DFT results

Within r²SCAN, Ba$_{3}$Ge$_{6}$O$_{12}$N$_{2}$ [P-3] is found to have a band gap pressure coefficient of 33.0 meV/GPa, a calculated band gap volume deformation potential of -2.15 eV and a bulk modulus (K) of 64.9 GPa.
Within r²SCAN with HSE06 band edges, P on B's site in Ba3(BO3)P [P63/mmc] (in the growth that favours it most) (remark: further charges may be stable) is found to have a defect formation energy at mid-gap of 0.71 eV.
MoAl$_{3}$ [P6$_{3}$/mmc] (on the lattice of TiAl3) was studied in r²SCAN, where its mean nearest-neighbour distance equals 2.765 Å and its ⟨d$_{NN}$⟩ (Mo site, 12-fold coordination) equals 2.806 Å.
Within r²SCAN, Ni$_{13}$Co$_{2}$ [C2/m] is found to have a calculated band gap of 0.00 eV.
RhPSe [Pbca] was studied in r²SCAN, where its b-axis hole mass m$_{h}$,b equals 0.31 m0, its hole effective mass along the c axis equals 0.68 m0 and its hole effective mass along the a axis equals 0.94 m0.
Ni2PtCo [P4/mmm] was studied in SCAN (remark: doubtful: it includes the strain energy of another functional's geometry), where its enthalpy of formation equals -0.16 eV atom⁻¹.
Hg$_{8}$Se$_{7}$S [F-43m] was studied in r²SCAN+rVV10, where its cell volume per atom equals 28.6 Å^3/atom.
Within phonons at Γ and the response to a field (r²SCAN), copper vanadium telluride [P-43m] is found to have a static relative permittivity supplied to AMSET of 10.8 and an effective energy of the polar optical phonons of 13 meV.
Ti on the Ag site (Ti$_{\mathrm{Ag}}$) in Ag$_{2}$Ti$_{4}$O$_{9}$ [C2/m] (site 4i at 0.02 0 0.38, in equilibrium with the phases into which the crystal would decompose) was studied in r²SCAN with HSE06 band edges (remark: further charges may be stable), where its formation energy at the VBM for charge state +2 equals 2.50 eV, its formation energy at the VBM for charge state +1 equals 5.28 eV and its formation energy at the VBM for charge state 0 equals 7.87 eV.
Nb$_{2}$NiSe$_{2}$S$_{4}$ [C2/m] (at 300 K) was studied in r²SCAN+rVV10, where its median group velocity of heat-carrying phonons along the direction of lowest thermal conductivity equals 1.2 km/s and its median relaxation time τ of the heat carriers in the most thermally resistive direction equals 57 ps.
The Ag vacancy (V$_{\mathrm{Ag}}$) in Ag$_{2}$GeTe$_{2}$S [Cmc2$_{1}$] was studied in HSE, where its acceptor ionization energy (-1/0) equals 0.05 eV and its charge-state transition level (-1/0) under the CBM equals 0.63 eV.
Within r²SCAN shifted to the HSE06 gap, Nd4O4Se3 [Amm2] is found to have a n (E ∥ a, λ = 589 nm) of 4.37, an index of refraction for b-polarized light (589 nm) of 2.41 and a n$_{c}$(589 nm) of 2.29.
Within r²SCAN+rVV10, the Ca$_{2}$N–1L-HfS$_{2}$ interface (remark: the sheet didn't stay whole) is found to have a work of separation without relaxation of 2.18 J/m2, an interfacial separation d$_{int}$ of 2.24 Å, a work function Φ of the contact of 3.59 eV and a sheet-induced vacuum level shift of 1.36 eV.
Within r²SCAN, Sc$_{3}$OsC$_{4}$ [C2/m] is found to have an elastic constant C$_{46}$ of 2.1 GPa.
Within r²SCAN, the In$_{7}$GaO$_{12}$(001) surface [C2/c] (terminated by InO$_{2}$ over InGaO$_{2}$, from the bulk band edges) is found to have a surface electron affinity of 4.70 eV.
CsAlTe$_{2}$ [C2] (on the lattice of CsGaTe2) was studied in r²SCAN, where its lowest zone-centre optic mode frequency (negative when imaginary) equals 18.86 cm-1, its average high-frequency dielectric constant equals 3.805 and its n$_{avg}$ (long-wavelength limit, mean over directions) equals 1.951.